Simulation summary

DFT-r2SCAN gives Cr2AlC [R3m] a mean atomic volume of 11.2 Å^3/atom. MACE-MPA-0 (machine-learned potential) gives Ni₃AuSn₂ intermetallic [P6/mmm, no. 191] (P6/mmm configuration, 33% heteroatomic pairs) a mean atomic volume of 16.9 Å^3/atom. DFT-r2SCAN gives Ba₂Pt₆GaAl intermetallic [R3̄m, no. 166] a mean atomic volume of 21.9 Å^3/atom. PET-OMat-S+D3(BJ) (machine-learned potential) predicts that Li6AsSb [P-6m2] has a mean atomic volume of 16.5 Å^3/atom. r2SCAN+U+rVV10 gives rubidium mercury nickel chloride (Rb₃Hg₂NiCl₉) [P3̄m1, no. 164] a mean atomic volume of 26.6 Å^3/atom. DFT (LDA) gives GeSiO₄ [Cmmm, no. 65] a mean atomic volume of 8.4 Å^3/atom. DFT-r2SCAN gives yttrium rhodium germanide (Y₂Rh₃Ge₅) [Ibam, no. 72] a mean atomic volume of 17.7 Å^3/atom. r2SCAN+D4 predicts that lithium copper telluride (LiCuTe) [R3̄m, no. 166] has a mean atomic volume of 20.1 Å^3/atom. BEEF-vdW predicts that cesium dibromoiodate(I) (CsIBr₂) [P6₃/mmc, no. 194] (remark: doubtful: it relaxed to a cell whose proportions differ from the given one's by over 8%) has a mean atomic volume of 64.4 Å^3/atom. DFT-r2SCAN predicts that spinel Sc₂ZnO₄ has a mean atomic volume of 11.9 Å^3/atom. DFT-r2SCAN predicts that ReNi₂ intermetallic [Immm, no. 71] has a mean atomic volume of 11.8 Å^3/atom. r2SCAN+rVV10 predicts that AuTaTe5 [Cmcm] has a mean atomic volume of 29.5 Å^3/atom.